First-principles data

Al3Cu5Ru4 [No. 156]; HISS+SOC; density of states within about 0.4 eV of the Fermi energy: 0.405 states/eV per atom